First-principles data

Formula, Space group, System, lab value, Theory, Result
KFe2F6, P4/mmm, -, -, DFT (r2SCAN), density ρ 3.47 g/cm^3; cohesive energy 4.41 eV/atom; DOS(EF) 0.39 per eV per atom
orthorhombic Na2CrO4, -, -, "density 2.723 g/cm³ (given as specific gravity), cohesive energy 2950.1 kJ/mol (298 K)", DFT (PBE), density ρ 2.68 g/cm^3; decomposition energy ΔEd (compound minus competing phases) -164 meV atom⁻¹; cohesive energy 4.65 eV/atom
ThCr2Si2-type PrCo2P2, -, -, -, DFT (r2SCAN), density ρ 6.91 g/cm^3; decomposition energy ΔEd (compound minus competing phases) 1 meV atom⁻¹; DOS(EF) 0.47 per eV per atom
intermetallic KAgBi, P63/mmc, -, -, DFT (r2SCAN), density ρ 5.69 g/cm^3; cohesive energy 2.17 eV/atom; DOS(EF) 0.55 per eV per atom
CaCN2, Pnma, -, CaCN2 (R-3m): density 2.29 g/cm³ (given as specific gravity), DFT (r2SCAN), density ρ 2.37 g/cm^3; decomposition energy ΔEd (compound minus competing phases) 9 meV atom⁻¹; cohesive energy 5.83 eV/atom
Hg4BrCl, R3m, -, -, r2SCAN+D3, density ρ 9.32 g/cm^3; decomposition energy ΔEd (compound minus competing phases) 15 meV atom⁻¹
strontium lanthanum manganese oxide (SrLaMnO4), Cmmm, -, -, r2SCAN+U+rVV10, density ρ 6.09 g/cm^3; decomposition energy ΔEd (compound minus competing phases) -6 meV atom⁻¹; DOS(EF) 0.07 per eV per atom
Bi3SeS2I3, P31m, -, -, r2SCAN+D4, density ρ 6.26 g/cm^3; decomposition energy ΔEd (compound minus competing phases) 30 meV atom⁻¹
Li2TeO4, C2/m, -, "Li2TeO4 (tetragonal, distorted inverse spinel, P4122): density 4.48 g/cm³ (measured density)", DFT (r2SCAN), density ρ 4.41 g/cm^3; cohesive energy 4.04 eV/atom
CsRb3F4, Pm-3m, -, -, DFT (PBEsol), density ρ 4.141 g/cm^3; ⟨dNN⟩ 2.857 Å; cell length a 5.714 Å; mean separation ⟨d⟩ between cesium and its 6 closest neighbors 2.857 Å; mean separation ⟨d⟩ between rubidium and its 6 closest neighbors 2.857 Å
intermetallic La2NiPd, Amm2, without spin polarization, -, DFT (r2SCAN), density ρ 7.58 g/cm^3; cohesive energy 4.69 eV/atom; DOS(EF) 0.74 per eV per atom
thorium zirconium selenide (ThZr3Se6), C2/m, -, -, r2SCAN+rVV10, density ρ 6.46 g/cm^3; decomposition energy ΔEd (compound minus competing phases) 48 meV atom⁻¹; cohesive energy 5.73 eV/atom; DOS(EF) 0.62 per eV per atom
lead yttrium copper sulfide (PbYCuS3), Cmcm, -, "PbYCuS3 (orthorhombic): density 5.818 g/cm³ (calculated from lattice parameters, X-ray diffraction)", r2SCAN+rVV10, density ρ 5.91 g/cm^3; decomposition energy ΔEd (compound minus competing phases) -10 meV atom⁻¹; cohesive energy 4.79 eV/atom
Ag4P2O7, Fmm2, -, Ag4P2O7 (phase not stated): density 5.31 g/cm³ (293 K), DFT (r2SCAN), density ρ 5.21 g/cm^3; cohesive energy 4.30 eV/atom
intermetallic Li2NiGa4, P4/mmm, -, -, DFT (r2SCAN), density ρ 5.47 g/cm^3; cohesive energy 3.03 eV/atom; DOS(EF) 0.27 per eV per atom
NbAg4S2, P321, -, -, r2SCAN+rVV10, density ρ 8.00 g/cm^3; decomposition energy ΔEd (compound minus competing phases) 21 meV atom⁻¹; cohesive energy 4.18 eV/atom; DOS(EF) 0.27 per eV per atom
cesium bismuth fluoride (CsBiF6), R-3, -, -, DFT (r2SCAN), density ρ 5.06 g/cm^3; decomposition energy ΔEd (compound minus competing phases) -128 meV atom⁻¹; cohesive energy 3.44 eV/atom
beryllium manganese nitride (Be3MnN3), C2221, -, -, DFT (r2SCAN), density ρ 3.63 g/cm^3; decomposition energy ΔEd (compound minus competing phases) 163 meV atom⁻¹; cohesive energy 5.02 eV/atom
lanthanum gold arsenide (LaAuAs2), Fmm2, -, -, DFT (r2SCAN), density ρ 8.90 g/cm^3; decomposition energy ΔEd (compound minus competing phases) 20 meV atom⁻¹; cohesive energy 4.19 eV/atom; DOS(EF) 0.18 per eV per atom
Ca4Bi2Te3Br2, R-3m, -, -, optB86b-vdW, density ρ 5.07 g/cm^3; decomposition energy ΔEd (compound minus competing phases) 36 meV atom⁻¹
hcp La, P63/mmc, -, "La (hcp, P63/mmc): density 6.174 g/cm³", DFT (PBEsol), density ρ 6.679 g/cm^3; ⟨dNN⟩ 3.652 Å; cell length a 3.652 Å; unit cell dimension c 5.978 Å; mean distance between the lanthanum site and the 12 closest atoms 3.655 Å
thallium chloride (TlCl), Fm-3m, -, density 6.37 g/cm³ (NaCl structure); TlCl (Pm-3m): cohesive energy 117.5 kcal/mol (298 K), DFT (r2SCAN), density ρ 5.98 g/cm^3; cohesive energy 2.86 eV/atom
rubidium copper hafnium selenide (RbCuHfSe3), Cmcm, -, -, DFT (PBE), density ρ 6.03 g/cm^3; decomposition energy ΔEd (compound minus competing phases) -112 meV atom⁻¹; cohesive energy 4.21 eV/atom
CsSbSCl2, Cm, -, -, r2SCAN+rVV10, density ρ 3.63 g/cm^3; decomposition energy ΔEd (compound minus competing phases) 102 meV atom⁻¹; cohesive energy 3.13 eV/atom
Sr3Co2Te2O12, P1, -, -, r2SCAN+rVV10, density ρ 5.81 g/cm^3; decomposition energy ΔEd (compound minus competing phases) 104 meV atom⁻¹; cohesive energy 4.81 eV/atom
intermetallic SrCdBi, P-6m2, -, -, DFT (r2SCAN), density ρ 6.78 g/cm^3; decomposition energy ΔEd (compound minus competing phases) 202 meV atom⁻¹; cohesive energy 2.26 eV/atom; DOS(EF) 0.60 per eV per atom
CsRh3Bi5, P6/mmm, -, -, DFT (r2SCAN), density ρ 8.82 g/cm^3; decomposition energy ΔEd (compound minus competing phases) 58 meV atom⁻¹; cohesive energy 3.38 eV/atom; DOS(EF) 0.65 per eV per atom
strontium zirconium ruthenium oxide (Sr4ZrRu3O12), P21/c, -, -, DFT (r2SCAN), density ρ 6.20 g/cm^3; decomposition energy ΔEd (compound minus competing phases) 9 meV atom⁻¹; cohesive energy 5.72 eV/atom; DOS(EF) 0.14 per eV per atom
Fe3P, Fm-3m, -, Fe3P (I-4): density 7.21 g/cm³ (X-ray), DFT (r2SCAN), density ρ 7.70 g/cm^3; decomposition energy ΔEd (compound minus competing phases) 160 meV atom⁻¹; cohesive energy 4.45 eV/atom; DOS(EF) 0.59 per eV per atom
Mn2Ir2Al, R-3m, -, -, DFT (r2SCAN), density ρ 12.50 g/cm^3; decomposition energy ΔEd (compound minus competing phases) 48 meV atom⁻¹; cohesive energy 5.48 eV/atom; DOS(EF) 0.50 per eV per atom
Hf5Si3N, I4/mcm, -, -, r2SCAN+rVV10, density ρ 10.82 g/cm^3; decomposition energy ΔEd (compound minus competing phases) 123 meV atom⁻¹; cohesive energy 6.87 eV/atom; DOS(EF) 0.48 per eV per atom
ZnB2S4, Pc, -, -, DFT (r2SCAN), density ρ 3.25 g/cm^3; cohesive energy 4.25 eV/atom